Computed values

r2SCAN meta-GGA run on Gd2Au3Bi3 in Imm2 finished: magnetic moment = 0.00 μB per formula unit
r2SCAN meta-GGA run on hexagonal CeHSe in P6_3/mmc finished: magnetic moment = 1.00 μB per formula unit
r2SCAN+rVV10 run on Th2Cu in I4/mcm finished: magnetic moment = 0.00 μB per formula unit
DFT (PBE) run on RhCo in P-6m2 finished: magnetic moment = 2.45 μB per formula unit
r2SCAN meta-GGA run on monoclinic CoPd2Sc8 in C2/m finished: magnetic moment = 0.17 μB per formula unit
r2SCAN meta-GGA run on cubic F12NNi3 in Im-3m (remark: another spin order may be lower) finished: magnetic moment = 4.66 μB per formula unit
r2SCAN meta-GGA run on BaB2C4 in Ama2 finished: magnetic moment = 0.00 μB per formula unit
r2SCAN meta-GGA run on tetragonal GeMnNi6 in P4/mmm finished: magnetic moment = 6.51 μB per formula unit
r2SCAN+rVV10 run on hexagonal B2C6Ca in P6/mmm finished: magnetic moment = 0.00 μB per formula unit
r2SCAN meta-GGA run on Ga7B3 in C2/m finished: magnetic moment = 0.00 μB per formula unit
PBE+U run on monoclinic Mn2NiO6V in P2_1/m (remark: another spin order may be lower) finished: magnetic moment = 7.0 μB per formula unit
r2SCAN+rVV10 run on orthorhombic SbSn3Y2 in Amm2 finished: magnetic moment = 0.00 μB per formula unit